crystal, space group, method, result
BaDy2CoO5, Immm, r2SCAN+U, net moment of the non-4f electrons 0.00 μB per formula unit
TlSm2, Pmmn, r2SCAN, net moment of the non-4f electrons 0.95 μB per formula unit; magnetization μ₀M without 4f moments 0.12 T; percent spin polarization at the Fermi level excluding 4f moments 38
UEr3Cs3S8, R-3m, r2SCAN+rVV10, net moment of the non-4f electrons 0.00 μB per formula unit
Dy3Co6Sn5, Immm, r2SCAN, net moment of the non-4f electrons 0.00 μB per formula unit
In3CoHo8, P63mc, r2SCAN, net moment of the non-4f electrons 0.00 μB per formula unit
Dy6CrSi2S14, P1, r2SCAN, net moment of the non-4f electrons 0.00 μB per formula unit
pyrochlore Tc2Nd2O7, -, r2SCAN, net moment of the non-4f electrons 0.00 μB per formula unit
FeTb2C4, Ibam, r2SCAN, net moment of the non-4f electrons 0.00 μB per formula unit